{"compound": "Ni3LuSi2", "space_group": "P6/mmm", "method": "BEEF-vdW", "cell volume (6 atoms) [Å³]": 82.82, "volume per atom [Å³]": 13.80}
{"compound": "HgPbSeS", "space_group": "Pm", "method": "PET-MAD-S 1.6 (machine-learned potential)", "volume of the unit cell [Å³]": 228.3, "number of atoms in the cell": 8, "volume per atom [Å³]": 28.54}
{"compound": "VTiC2", "space_group": "Pmmm", "method": "PBE", "volume of the conventional unit cell (Z = 1) [Å³]": 40.09}
{"compound": "BeLi2I4", "space_group": "I-42m", "method": "r2SCAN+rVV10", "volume of the conventional unit cell (Z = 2) [Å³]": 471.0}
{"compound": "Cr3AlMn2S8", "space_group": "R-3m", "method": "r2SCAN", "volume of the unit cell (hexagonal axes) [Å³]": 775.7, "number of formula units Z": 3}
{"compound": "LiKS", "space_group": "P213", "method": "r2SCAN", "conventional cell volume [Å³]": 284.3, "number of formula units Z": 4, "volume per atom [Å³]": 23.69}
{"compound": "FeGeSiO6", "space_group": "P2", "method": "MACE-MPA-0 (machine-learned potential)", "volume of the conventional unit cell (Z = 1) [Å³]": 154.7, "volume per atom [Å³]": 17.19}
{"compound": "AlRhAgPt", "space_group": "Pmmm", "method": "PBEsol", "cell volume V (Z = 1) [Å³]": 58.43, "volume per atom [Å³]": 14.61}